Calculated properties

r²SCAN gives F6MgV in C2/m (ordering with C2/m symmetry, 56% of pairs unlike) a mean atomic volume of 13.1 Å³/atom.
HSE06 predicts that CuIrTi in Cmcm has a mean atomic volume of 14.0 Å³/atom.
r2SCAN+rVV10 predicts that YCuIn2 in I4/mmm has a mean atomic volume of 21.0 Å³/atom.
r²SCAN gives CSnV2 MAX phase in P6_3/mmc a mean atomic volume of 13.5 Å³/atom.
HISS+SOC predicts that AgGa5Sc3 in P-62m has a mean atomic volume of 17.7 Å³/atom.
r²SCAN predicts that Au4GaSn5 in Immm has a mean atomic volume of 24.7 Å³/atom.
r2SCAN+U predicts that F6NaPuRb in P-31c has a mean atomic volume of 20.3 Å³/atom.
r²SCAN gives AgSc7Hf16N16 in Fmmm a mean atomic volume of 14.1 Å³/atom.
r2SCAN+U predicts that CuMnAsO4 in Cmcm has a mean atomic volume of 11.7 Å³/atom.
HSE06+D3(BJ) predicts that F2O3Te2 in P-1 (ε_biax = +2% in the (001) plane) has a mean atomic volume of 14.8 Å³/atom.
HSE12s gives FeCo4Zn3 in P4/mmm (remark: doubtful) a mean atomic volume of 13.5 Å³/atom.
OFR2 gives Cu6S2Se in I4/mmm a mean atomic volume of 14.5 Å³/atom.